DFT results

Task: estimate the r²SCAN result for TaNb₁₂Rh₃ in Pmmm, orthorhombic.
Answer: energy above the hull (EAH) 16 meV per atom, E_coh 6.57 eV per atom, N(E_F) 0.86 per eV per atom, unrenormalized Sommerfeld coefficient γ_0 32.5 mJ/(mol K²), density 9.58 g/cm3 and E_form (SOC) -0.235 eV per atom